DFT results

Calculations on TiVC2 (titanium vanadium carbide) (space group I41/amd) with r²SCAN yield a volume per atom of 9.5 Å³ per atom.